DFT results

Ir4MgLa (space group F-43m); r²SCAN; energy above hull: 73 meV/atom; cohesive energy: 6.17 eV/atom; states at Fermi level: 1.12 per eV per atom; unenhanced Sommerfeld coefficient: 15.84 mJ/(mol K²); density: 14.41 g/cm³; formation energy with spin-orbit coupling: -0.497 eV/atom
Ca2MgNi4As3 (space group P-4m2); r²SCAN; energy above hull: 94 meV/atom; cohesive energy: 3.96 eV/atom; states at Fermi level: 0.55 per eV per atom; unenhanced Sommerfeld coefficient: 13.1 mJ/(mol K²); density: 5.76 g/cm³
NbV2Ga4 (space group I4/mmm); r²SCAN; energy above hull: 0.0 meV/atom; cohesive energy: 4.22 eV/atom; states at Fermi level: 0.43 per eV per atom; unenhanced Sommerfeld coefficient: 7.07 mJ/(mol K²); density: 7.50 g/cm³
ZrTi2Mo (space group P4/mmm); r²SCAN; energy above hull: 61 meV/atom; cohesive energy: 5.18 eV/atom; states at Fermi level: 1.56 per eV per atom; unenhanced Sommerfeld coefficient: 14.72 mJ/(mol K²); density: 6.50 g/cm³
AlPtTa2 (space group P4mm); r²SCAN; energy above hull: 112 meV/atom; cohesive energy: 6.82 eV/atom; states at Fermi level: 0.42 per eV per atom; unenhanced Sommerfeld coefficient: 4.00 mJ/(mol K²); density: 14.91 g/cm³; formation energy with spin-orbit coupling: -0.518 eV/atom
Zn5PtMg6 (space group P2/m); r²SCAN; energy above hull: 71 meV/atom; cohesive energy: 2.18 eV/atom; states at Fermi level: 0.27 per eV per atom; unenhanced Sommerfeld coefficient: 7.7 mJ/(mol K²); density: 5.47 g/cm³; formation energy with spin-orbit coupling: -0.231 eV/atom
BaMg2RhZn (space group P4/mmm); r²SCAN; energy above hull: 48 meV/atom; cohesive energy: 2.77 eV/atom; states at Fermi level: 0.56 per eV per atom; unenhanced Sommerfeld coefficient: 6.65 mJ/(mol K²); density: 4.64 g/cm³
IrIn6Se2S (space group P1); r2SCAN+rVV10; energy above hull: 126 meV/atom; cohesive energy: 3.58 eV/atom; states at Fermi level: 0.25 per eV per atom; unenhanced Sommerfeld coefficient: 5.9 mJ/(mol K²); density: 6.61 g/cm³; formation energy with spin-orbit coupling: -0.379 eV/atom